{"compound": "Mg2CaI6", "space_group": "C2/m", "method": "optPBE-vdW", "V/N [A^3/atom]": 38.1}
{"compound": "CuRuZrSc", "space_group": "P4mm, No. 99", "method": "r2SCAN", "V/N [A^3/atom]": 17.1}
{"compound": "GaZn2SrSi", "space_group": "I4mm, No. 107", "system": "+2.4% uniaxial deformation along [100]", "method": "MACE-MPA-0 (machine-learned potential)", "V/N [A^3/atom]": 20.4}
{"compound": "NbTi4Mo5", "space_group": "P4/mmm", "method": "PET-OMat-S (machine-learned potential)", "V/N [A^3/atom]": 16.0}